According to r2SCAN, BaCa2Al2Ge2 (space group Immm) has a Ca quadrupolar coupling magnitude of 1.00 MHz, a highest pure quadrupole resonance frequency of calcium of 0.210 MHz, a main component Vzz of the EFG tensor at Al of -0.58 ×10²¹ V/m², a (Vxx − Vyy)/Vzz at the Al site of 0.58, an Al quadrupolar coupling magnitude of 2.07 MHz and a highest pure quadrupole resonance frequency of aluminum of 0.588 MHz. According to r2SCAN+U, NaCeCu2Cl8 (space group P-1) has a Cu quadrupolar coupling magnitude of 51.3 MHz and a highest pure quadrupole resonance frequency of copper of 26.0 MHz.